According to r²SCAN+U, FeNaAs2O7 (C2) has a unit-cell volume (Z = 2) of 270.4 Å³.
According to DFT (r2SCAN), VNbLi2S4 (P-6m2) has a unit-cell volume (Z = 1) of 122.2 Å³.
According to SevenNet-0+D3(BJ) (machine-learned potential), Al4Rb3KAs4O2 (P1) has a unit-cell volume of 333.1 Å³ and a number of formula units Z of 1.
According to DFT-PBE, Pb4SSe2Te (R3m) has a unit-cell volume (hexagonal axes) of 732.6 Å³, a number of formula units Z of 3 and a volume per atom of 30.53 Å³.
At the MACE-MPA-0 (machine-learned potential) level, TaRuSn2O6 (Fm-3m) shows a unit-cell volume of 526.4 Å³ and a number of atoms in the cell of 40.
At the DFT (r2SCAN) level, Lu2Cu4O5 (P21/m) shows a unit-cell volume of 302.3 Å³ and a number of atoms in the cell of 22.
According to HSE06+D3, LaSeBr (P4/nmm) has a unit-cell volume (6 atoms) of 162.2 Å³.
According to MACE-MPA-0 (machine-learned potential), CoCrAs2 (Pmc2_1) has a unit-cell volume of 114.0 Å³, a number of atoms in the cell of 8 and a volume per atom of 14.25 Å³.
At the DFT (r2SCAN) level, AgHoSiO4 (Pnma) shows a unit-cell volume of 376.3 Å³ and a number of atoms in the cell of 28.
At the optB86b-vdW level, β-lithium aluminide shows a unit-cell volume of 257.0 Å³ and a number of formula units Z of 8.
According to DFT-PBE, rock-salt ZrC (Fm-3m) has a unit-cell volume (Z = 4) of 104.7 Å³ and a volume per atom of 13.08 Å³.
According to DFT (r2SCAN), ordered Co3Al2.5Ga1.5 (Pm) has a unit-cell volume of 177.5 Å³ and a number of atoms in the cell of 14.
At the vdW-DF-C09 level, AgGaGeSe4 (I-4) shows a unit-cell volume (14 atoms) of 353.5 Å³.
At the PET-MAD-S 1.6 (machine-learned potential) level, magnesium tetraphosphide (P2_1/c) shows a unit-cell volume of 197.8 Å³ and a number of formula units Z of 2.
According to MACE-MPA-0 (machine-learned potential), Zn2MgSe3 (Immm) has a unit-cell volume of 237.6 Å³ and a number of formula units Z of 2.
At the DFT (r2SCAN) level, GaCa3 (P2_1/m) shows a unit-cell volume of 279.0 Å³ and a number of atoms in the cell of 8.
At the r²SCAN+rVV10 level, EuK4Ge2Se6 (C2) shows a unit-cell volume of 777.7 Å³, a number of atoms in the cell of 26 and a volume per atom of 29.91 Å³.
According to DFT (r2SCAN), PdAsS (P213) has a unit-cell volume (Z = 4) of 215.2 Å³.
At the r²SCAN+rVV10 level, Tl3Mn2Se4 (C2/c) shows a unit-cell volume (Z = 4) of 1004 Å³ and a volume per atom of 27.89 Å³.
At the DFT (LDA) level, ordered MgS0.5Te0.5 (P3m1) shows a unit-cell volume (4 atoms) of 107.1 Å³ and a volume per atom of 26.77 Å³.
According to DFT-PBE, TiSiO4 (F-43m) has a unit-cell volume (24 atoms) of 500.8 Å³ and a volume per atom of 20.87 Å³.
According to DFT-PBEsol, Pd2NiNa2 (C2/m) has a unit-cell volume (Z = 2) of 190.5 Å³.
At the r²SCAN+D4 level, Ga4SbP3 (P-43m) shows a unit-cell volume of 175.6 Å³ and a number of formula units Z of 1.
At the DFT (r2SCAN) level, MoTiN2 (P6_3/mmc) shows a unit-cell volume (Z = 4) of 156.5 Å³ and a volume per atom of 9.780 Å³.
According to DFT (r2SCAN), GaBN2 (P3m1) has a unit-cell volume (4 atoms) of 34.54 Å³ and a volume per atom of 8.634 Å³.
According to MACE-MPA-0 (machine-learned potential), Cr3VSe5S (P1) has a unit-cell volume (10 atoms) of 199.8 Å³.
At the DFT (r2SCAN) level, Sn3Co2S3 (R-3) shows a unit-cell volume (hexagonal axes) of 1808 Å³, a number of atoms in the cell of 96 and a volume per atom of 18.83 Å³.
At the DFT (r2SCAN) level, Rh12CoMn3 (P4/mmm) shows a unit-cell volume (16 atoms) of 217.4 Å³.
According to DFT-PBE, Os3Ni3Ca2B4 (Imm2) has a unit-cell volume (Z = 2) of 300.0 Å³.
At the DFT-PBE level, chalcopyrite lithium indium telluride shows a unit-cell volume of 543.0 Å³ and a number of formula units Z of 4.
According to EAM (force field), Ni2Fe (P2/m) has a unit-cell volume of 62.70 Å³ and a number of formula units Z of 2.
At the DFT-PBEsol level, MoPt (Pmma) shows a unit-cell volume of 59.50 Å³ and a number of atoms in the cell of 4.